Calculated properties

a hydrogen-like model (on r2SCAN+rVV10's band mass) predicts that a vacancy on the bismuth sublattice in Bi3Te2S (space group P-3m1, #164) (remark: a hydrogen-like estimate) has a HSE06 defect acceptor level above the VBM of 0.00 eV and a deepest defect level from the nearest band edge (HSE06) of 0.01 eV.